crystal	symmetry	case	theory	S (900 K, doping 1e+18 cm⁻³) [μV/K]	S (900 K, doping 1e+19 cm⁻³) [μV/K]	S (900 K, doping 1e+20 cm⁻³) [μV/K]	S (900 K, doping 1e+21 cm⁻³) [μV/K]
orthorhombic CaSc2O4	#63	free holes	r2SCAN + SOC	782	584	386	198